Computed values

We ran DFT-PBE on Ba$_{2}$AsNbO$_{6}$ in P4/mmm, No. 123 and found that its unit cell volume is 145.1 Å³ and its number of atoms in the cell is 10.
When Li$_{2}$Mn$_{9}$GeO$_{12}$ in P3m1, No. 156 is calculated with r2SCAN+U, the conventional cell volume is 305.3 Å³, the number of atoms in the cell is 24 and the volume per atom is 12.72 Å³.
When LiZnP in F-43m is calculated with TPSS, the unit cell volume is 187.2 Å³ and the number of formula units Z is 4.
We ran r2SCAN+rVV10 on C$_{10}$H$_{10}$Br$_{2}$O$_{6}$ in Cc, No. 9 and found that its unit-cell volume is 1210 Å³, its number of atoms in the cell is 112 and its volume per atom is 10.80 Å³.
We ran PET-OMat-S (machine-learned potential) on Ni$_{4}$GeS$_{4}$Se in R3m, No. 160 and found that its volume of the conventional unit cell (hexagonal axes) is 439.8 Å³, its number of formula units Z is 3 and its volume per atom is 14.66 Å³.
When BaTa$_{4}$O$_{6}$ in P4/mmm, No. 123 is calculated with r2SCANh, the unit cell volume is 142.3 Å³ and the number of atoms in the cell is 11.
We ran PET-OMat-S (machine-learned potential) on Sn$_{2}$Pb$_{2}$HgS$_{5}$ in Cm, No. 8 and found that its volume of the unit cell (20 atoms) is 511.1 Å³.
We ran AM05 on Ca$_{3}$Ag$_{3}$AsP$_{2}$ in P-62m, No. 189 and found that its unit cell volume is 176.9 Å³ and its number of formula units Z is 1.
We ran GFN1-xTB (tight binding) on SnGe$_{6}$C in P3m1, No. 156 and found that its unit cell volume is 179.1 Å³, its number of atoms in the cell is 8 and its volume per atom is 22.39 Å³.
We ran HISS on KNaLiNiO$_{2}$ in I-4m2, No. 119 and found that its cell volume is 177.0 Å³ and its number of atoms in the cell is 12.
We ran SevenNet-0 (machine-learned potential) on C38-type manganese aluminum germanide and found that its conventional cell volume is 90.35 Å³ and its number of atoms in the cell is 6.
When AlTaN$_{2}$O in Fmmm, No. 69 is calculated with DFT-PBE, the unit cell volume is 489.6 Å³ and the number of formula units Z is 8.
When MgAu$_{4}$CuAl$_{2}$ in R-3m, No. 166 is calculated with r2SCAN+D3(BJ)-ATM, the cell volume V (hexagonal axes, 24 atoms) is 376.8 Å³ and the volume per atom is 15.70 Å³.
We ran DFT-r2SCAN on copper metavanadate in P-1, No. 2 and found that its volume of the conventional unit cell (9 atoms) is 110.3 Å³.
We ran DFT-r2SCAN on NdIrGe in Pnma, No. 62 and found that its unit cell volume (Z = 4) is 240.6 Å³.
We ran DFT-PBEsol on CdF2 in P42/mnm and found that its cell volume (Z = 2) is 91.06 Å³.